In5CaN2 (#164) by r²SCAN+rVV10 -> unit cell volume (Z = 2) 313.8 Å³
Pd8SbP2 (C2/m) by GGA-PBEsol -> unit-cell volume (22 atoms) 330.4 Å³
TaRuZn2 (Fm-3m) by GGA-PBEsol -> unit cell volume 225.5 Å³, number of formula units Z 4
AlAg2Ir2As (#99) by PET-OMAD-S (machine-learned potential) -> volume of the unit cell (6 atoms) 99.57 Å³, volume per atom 16.60 Å³
Ga3In2As5 (#119) by GGA-PBEsol -> unit cell volume 496.0 Å³, number of formula units Z 2
SnGa2MgN4 (#25) by HISS -> volume of the unit cell 98.92 Å³, number of formula units Z 1
ReSnF6 (#148) by GGA-PBEsol -> volume of the conventional unit cell (hexagonal axes, 24 atoms) 404.9 Å³, volume per atom 16.87 Å³
Zn6N (P-31m) by MACE-MPA-0 (machine-learned potential) -> cell volume (Z = 1) 98.60 Å³
Hg2Cd3SSe4 (#160) by MACE-MPA-0 (machine-learned potential) -> cell volume V (hexagonal axes) 893.7 Å³, number of formula units Z 3
AgNaF3 (#9) by HSE06 hybrid DFT -> unit cell volume (20 atoms) 298.8 Å³
Ga4PAs3 (#25) by GFN1-xTB (tight binding) -> unit cell volume 189.1 Å³, number of formula units Z 1, volume per atom 23.64 Å³
Al6Ti5 (#65) by MACE-MPA-0 (machine-learned potential) -> cell volume V (Z = 2) 353.8 Å³